crystal  space group  system  theory  remark  zero-phonon transition energy for hole capture by the q = +1 defect [eV]  relaxation energy for hole capture in charge state +1 [eV]  mean energy of the phonons coupled to hole capture by a centre of charge +1 [meV]  lower limit of the Huang-Rhys parameter for hole capture at q = +1  classical activation energy for non-radiative capture of a hole by the defect with charge +1 [eV]
SrCaSn  Pnma  Vac_{Sn} center  r2SCAN with HSE06 band edges  further charges may be stable  0.39  0.19  19  10.0  0.05